formula	space group	functional	conventional cell volume (Z = 1) [Å³]	volume per atom [Å³]
InAl₂N₃	P3m1, no. 156	PBEsol	72.26	12.04